Crystal	Theory	Energy from the start [eV]
Si: the Si(001) surface with 4 Ge added, structure 98ad65	PBEsol	-2.25
HfO2: polar orthorhombic HfO2 with 1 C, 1 Ti and 1 H added, and 1 Hf removed, in charge state +1, structure 9c1917	PBEsol	0.01
Al2O3: α-Al2O3 with 1 C, 1 Mg and 2 H added, and 2 Al removed, in charge state +2, structure 8ee894	r²SCAN	-8.69